Calculated properties

r2SCAN meta-GGA predicts that Al3 B8 Co10 (space group Immm) has a calculated energy gap of 0.0 eV.

r2SCAN+rVV10 predicts that Li6 O6 Rb1 Ta1 (space group R$\bar{3}$m) has an E$_{form}$ of -2.4 eV per atom.